{"formula": "monoclinic Rb4Si2Se3S3", "sg": "No. 8", "xc": "r²SCAN+rVV10", "magnetic moment per formula unit [μB]": 0.00}
{"formula": "Li2Tm3PS4", "sg": "P3m1", "xc": "r2SCAN", "remark": "4f moments left out", "total spin moment per formula unit [μB]": 0.00}
{"formula": "BaFeGeO6", "sg": "P312", "xc": "PBEsol+SOC", "remark": "another spin order may be lower", "magnetic moment [μB per formula unit]": 2.01}
{"formula": "monoclinic copper(II) chloride", "sg": "No. 9", "xc": "r²SCAN+rVV10", "total spin moment [μB per formula unit]": 0.00}
{"formula": "tetragonal Ni2Te", "sg": "No. 129", "xc": "PBE", "net moment per formula unit [μB]": 0.00}
{"formula": "monoclinic BaCo3P4O14", "sg": "No. 14", "xc": "r²SCAN+U", "magnetic moment [μB/formula unit]": 0.00}
{"formula": "triclinic C30H18CuN2O8Re2S10", "sg": "No. 2", "xc": "r²SCAN+rVV10", "magnetic moment [μB per formula unit]": 0.99}
{"formula": "orthorhombic GaKSbH", "sg": "No. 31", "xc": "HSE06", "magnetic moment per formula unit [μB]": 0.00}
{"formula": "triclinic Zn2Tl3KB4O10", "sg": "No. 1", "xc": "r2SCAN", "net magnetic moment [μB per formula unit]": 0.00}
{"formula": "orthorhombic TlNi2Dy2", "sg": "No. 65", "xc": "r2SCAN", "remark": "4f moments left out", "net moment [μB/formula unit]": 0.00}
{"formula": "hexagonal PdVSi", "sg": "No. 194", "xc": "r2SCAN", "remark": "another spin order may be lower", "magnetic moment [μB/formula unit]": 2.27}
{"formula": "hexagonal Ni4MgS5", "sg": "No. 194", "xc": "r²SCAN+rVV10", "net magnetic moment per formula unit [μB]": 0.00}
{"formula": "monoclinic IrO3H", "sg": "No. 15", "xc": "r2SCAN", "total spin moment [μB/formula unit]": 0.00}
{"formula": "rhombohedral Mo3TiRb2O12", "sg": "No. 155", "xc": "r2SCAN", "net magnetic moment [μB per formula unit]": 0.00}
{"formula": "hexagonal LiNaO", "sg": "No. 194", "xc": "r2SCAN", "total spin moment [μB per formula unit]": 0.00}
{"formula": "rhombohedral PbCdCe3Ca3", "sg": "No. 166", "xc": "RPBE", "remark": "another spin order may be lower", "total spin moment [μB/formula unit]": 3.95}
{"formula": "orthorhombic MoWTe4", "sg": "No. 51", "xc": "r2SCAN", "magnetic moment [μB per formula unit]": 0.00}
{"formula": "tetragonal VCu3S4", "sg": "No. 121", "xc": "r²SCAN+rVV10", "magnetic moment [μB/formula unit]": 0.00}
{"formula": "cubic Co5Zr", "sg": "No. 216", "xc": "PBEsol", "magnetic moment [μB per formula unit]": 6.55}
{"formula": "tetragonal ZrLuO3Cl", "sg": "No. 129", "xc": "optB86b-vdW", "magnetic moment [μB per formula unit]": 0.00}
{"formula": "hexagonal Al6HoGd", "sg": "No. 187", "xc": "r2SCAN", "remark": "4f moments left out", "magnetic moment [μB per formula unit]": 0.00}
{"formula": "trigonal Bi13Sb2", "sg": "No. 164", "xc": "r²SCAN+rVV10", "total spin moment [μB/formula unit]": 0.00}
{"formula": "TlF", "sg": "I4/m", "xc": "r²SCAN+rVV10", "total spin moment [μB per formula unit]": 0.00}
{"formula": "monoclinic P2H4S2", "sg": "No. 15", "xc": "r²SCAN+D4", "net magnetic moment per formula unit [μB]": 0.00}
{"formula": "monoclinic MnMgTe2", "sg": "No. 8", "xc": "AM05", "magnetic moment [μB/formula unit]": 0.00}
{"formula": "rhombohedral Al3ZnPd4", "sg": "No. 166", "xc": "r2SCAN", "total magnetic moment [μB/formula unit]": 0.00}
{"formula": "NaZrCl4", "sg": "P2/m", "xc": "HSE06+D3", "magnetic moment per formula unit [μB]": 0.00}
{"formula": "tetragonal ThTeF2", "sg": "No. 119", "xc": "r²SCAN+D4", "net moment [μB per formula unit]": 0.00}
{"formula": "orthorhombic FeY2O4", "sg": "No. 61", "xc": "r2SCAN", "magnetic moment [μB per formula unit]": 0.00}
{"formula": "triclinic InMo6Ta6Mg4GeC9", "sg": "No. 1", "xc": "r2SCAN", "net moment per formula unit [μB]": 0.00}
{"formula": "Cd2Sn2SbAs3", "sg": "C2", "xc": "r²SCAN+rVV10", "magnetic moment [μB/formula unit]": 0.00}
{"formula": "YCoPb5", "sg": "P4/mmm", "xc": "PBE", "remark": "another spin order may be lower", "magnetic moment [μB per formula unit]": 0.82}